Simulation summary

At the rVV10 level, triclinic Ti$_4$Se$_6$TeS [#1] shows a volume of the conventional unit cell of 275.5 Å³ and a number of atoms in the cell of 12. At the MACE-MPA-0 (machine-learned potential) level, Y2MoWAs6 [Pm] shows a volume of the conventional unit cell (10 atoms) of 303.0 Å³ and a volume per atom of 30.30 Å³. At the DFT (r2SCAN) level, AcTlGe [Imma] shows a volume of the conventional unit cell of 355.8 Å³ and a number of formula units Z of 4. According to revPBE, K2CrO4 [Pnma] (remark: it relaxed far from the starting structure) has a volume of the conventional unit cell (28 atoms) of 564.2 Å³. According to PET-OMat-S (machine-learned potential), pyrite-type PbO$_2$ has a volume of the conventional unit cell of 162.4 Å³ and a number of formula units Z of 4. At the PBE+D3(BJ) level, trigonal Sc$_3$B$_5$N$_8$ [#156] shows a volume of the conventional unit cell (Z = 1) of 158.6 Å³ and a volume per atom of 9.915 Å³. At the DFT (r2SCAN) level, orthorhombic PbSnO$_3$ [#46] shows a volume of the conventional unit cell of 272.2 Å³ and a number of formula units Z of 4. At the MS0 level, rhombohedral Pt$_5$Pd$_3$ [#166] shows a volume of the conventional unit cell (hexagonal axes) of 350.1 Å³ and a number of atoms in the cell of 24. At the r²SCAN+rVV10 level, tetragonal Ho$_4$GaSe$_3$ [#139] shows a volume of the conventional unit cell (Z = 2) of 375.4 Å³. At the DFT (r2SCAN) level, orthorhombic Y$_3$HfN$_4$ [#65] shows a volume of the conventional unit cell (Z = 2) of 219.0 Å³ and a volume per atom of 13.69 Å³. At the DFT (r2SCAN) level, orthorhombic Y$_2$NiAl$_2$ [#71] shows a volume of the conventional unit cell of 208.9 Å³, a number of formula units Z of 2 and a volume per atom of 20.89 Å³. At the DFT (r2SCAN) level, orthorhombic ScGaAs$_2$ [#26] shows a volume of the conventional unit cell (Z = 2) of 203.0 Å³. At the DFT (r2SCAN) level, orthorhombic Ti$_3$Al [#59] shows a volume of the conventional unit cell of 133.1 Å³, a number of atoms in the cell of 8 and a volume per atom of 16.64 Å³. At the DFT (PBEsol) level, VRe3C2 [P63/mmc] shows a volume of the conventional unit cell (Z = 2) of 133.8 Å³. According to PET-OMat-S (machine-learned potential), ZrTi2N3 [C2/m] has a volume of the conventional unit cell of 253.0 Å³ and a number of formula units Z of 4. At the r²SCAN+rVV10 level, monoclinic CsEuAsTe$_3$ [#14] shows a volume of the conventional unit cell of 892.1 Å³ and a number of formula units Z of 4. According to DFT (r2SCAN), cubic Pd$_2$LiSn [#225] has a volume of the conventional unit cell of 249.4 Å³, a number of atoms in the cell of 16 and a volume per atom of 15.59 Å³. At the DFT (PBEsol) level, orthorhombic MnIrNiAl [#47] shows a volume of the conventional unit cell (4 atoms) of 50.97 Å³. At the DFT (r2SCAN) level, tetragonal Hf$_2$P [#140] shows a volume of the conventional unit cell of 212.3 Å³, a number of atoms in the cell of 12 and a volume per atom of 17.69 Å³. At the DFT (r2SCAN) level, orthorhombic LiSc$_2$CoC$_4$ [#71] shows a volume of the conventional unit cell of 168.6 Å³ and a number of atoms in the cell of 16. At the DFT (r2SCAN) level, tetragonal TbCoGa$_5$ [#123] shows a volume of the conventional unit cell (7 atoms) of 118.5 Å³. At the DFT (PBE) level, tetragonal Sr$_2$TiSnO$_6$ [#83] shows a volume of the conventional unit cell (Z = 1) of 130.1 Å³ and a volume per atom of 13.01 Å³. At the DFT (r2SCAN) level, Ba4In2N [I41/amd] shows a volume of the conventional unit cell (Z = 4) of 971.6 Å³. At the DFT (PBE) level, tetragonal YCuAs$_2$ [#129] shows a volume of the conventional unit cell of 151.3 Å³, a number of formula units Z of 2 and a volume per atom of 18.91 Å³.